MACE-MPA-0 (machine-learned potential) gives CoNi2Cu4 [Imm2] a unit cell volume (14 atoms) of 161.0 Å³ and a volume per atom of 11.50 Å³.